Calculated properties

Formula  Symmetry  System  Theory  E_g(G0W0) − E_g(HSE06) [eV]
Föppl-structure Li2O2  -  -  derived from G₀W₀@HSE06  2.33
KN(NH2)  C2/m  start: HSE06  derived from G₀W₀@HSE06  3.15
K2PdF4  P4/mmm  -  derived from G₀W₀@HSE06  2.56
α-MgH2  P42/mnm  -  derived from G₀W₀@HSE06  1.70